Simulation summary

CaSn2 (P-3m1) by DFT-HSE06 -> cell volume V 91.58 Å³, number of formula units Z 1